Task: estimate the LDA result for TaC on 1.2 nm HfO2 and 0.4 nm SiO2, cap plane with 1 Sc and 1 Ta, oxygen plane with 3 C.
Answer: V_th 0.709 V, 2D carrier density in the channel 0.566 10¹²/cm², EWF 4.89 eV and ideal work of adhesion 8.94 J m⁻²

Task: estimate the drift-diffusion with the PBEsol/HSE06 barrier result for TiN on 2.4 nm HfO2 and 0.7 nm SiO2, cap plane with 1 Sc, contact plane with 4 W, second plane with 2 O.
Answer: V_th 0.277 V and 2D carrier density in the channel 5.74 10¹²/cm²